DFT results

* LaYMgAl intermetallic (P4mm), constrained to the LaYAgAl lattice: PBEsol density of states N(E) averaged over approximately E_F ± 0.2 eV 0.872 states/eV per atom
* rhodium silver fluoride RhAg2F8 (C2/m), (001) surface plane, d_slab = 8.7 Å: r2SCAN density of states N(E) averaged over approximately E_F ± 0.2 eV 0.597 states/eV per atom, degree of spin polarisation around E_F -54.67 %, largest on-site spin moment 0.928 μB
* Mo2S3 (P21/m), +0.75% biaxial strain in the (001) plane: r2SCAN (remark: doubtful: the average over energy may be far from the value at the Fermi level itself, and can even change the other way) density of states N(E) averaged over approximately E_F ± 0.2 eV 0.412 states/eV per atom
* palladium telluride PdTe (Fm-3m): PBEsol density of states N(E) averaged over approximately E_F ± 0.2 eV 0.609 states/eV per atom, Fermi-surface average of v_F 9.517 10⁵ m/s, polycrystalline shear modulus in the Voigt-Reuss-Hill approximation 22.26 GPa, isotropic Young's modulus in the Voigt–Reuss–Hill (VRH) scheme 62.69 GPa, energy per atom referenced to the P63/mmc structure 94.87 meV per atom, Poisson's ratio from the Hill-averaged bulk and shear moduli 0.408
* barium bismuth arsenide Ba3BiAs4 (Immm), +0.75% [001] uniaxial strain: rVV10 density of states N(E) averaged over approximately E_F ± 0.2 eV 0.408 states/eV per atom, ΔE vs. the undeformed cell 0.258 meV per atom, axial stress under uniaxial loading (tensile positive) 0.324 GPa
* NaCl-type GaTe: rSCAN density of states N(E) averaged over approximately E_F ± 0.2 eV 0.397 states/eV per atom, Fermi-surface average of v_F 11.37 10⁵ m/s
* zinc selenide ZnSe (P6_3/mmc): r2SCAN density of states N(E) averaged over approximately E_F ± 0.2 eV 0.078 states/eV per atom
* hexagonal close-packed Al, -0.8% [0001] uniaxial strain: r2SCAN density of states N(E) averaged over approximately E_F ± 0.2 eV 0.384 states/eV per atom, Fermi-surface average of v_F 15.32 10⁵ m/s, ΔE vs. the undeformed cell 0.596 meV per atom, axial stress under uniaxial loading (tensile positive) -1.488 GPa